Calculated properties

Task: estimate the r2SCAN shifted to the HSE06 gap result for trigonal MgPtIrO6 (P-31c).
Answer: refractive index at 589 nm (across c) 2.61 and refractive index at 589 nm (along c) 1.41

Q: What does r2SCAN+rVV10 give for ZnTeO4 (P21/c)?
A: The formation energy is -1.32 eV per atom.

Task: estimate the DFT (r2SCAN) result for Pb(OH)2 (Cm).
Answer: energy above hull 62 meV/atom, cohesive energy 3.70 eV/atom, density 6.53 g/cm³ and formation energy with spin-orbit coupling -1.008 eV/atom
In experiments on Pb(OH)2 (phase not stated), the density is 5.69 g/cm³ and the formation enthalpy is -516.01 kJ/mol (298.15 K).

Task: estimate the DFT (r2SCAN) result for trigonal Rh3Si2 (P-3m1).
Answer: unscreened plasma energy of free electrons 5.44 eV, least unscreened plasma energy over polarisations 4.79 eV, lowest plasmon 21.66 eV, sunlight absorbed by an opaque piece 45 %, daylight through a 10 nm film 28 % and width of hyperbolic range 0.00 eV

Task: estimate the DFT (r2SCAN) result for hexagonal YSc3 (P6_3/mmc).
Answer: log moment slope with log volume 0.15 and hydrostatic bulk modulus 51.7 GPa

Q: What does DFT (r2SCAN) give for rhombohedral ZnAlPS (R3m)?
A: The calculated least direct gap slope with log volume is -3.61 eV and the hydrostatic bulk modulus is 83.1 GPa.

Task: estimate the DFT (r2SCAN) result for trigonal GdScAu2Ge2 (P3m1).
Answer: volume 20.0 Å³ per atom

Q: What does r2SCAN+rVV10 give for CsSH (I4/m)?
A: The mean phonon frequency (Cs) is 56 cm-1, the mean phonon frequency (H) is 1146 cm-1 and the mean phonon frequency (S) is 145 cm-1.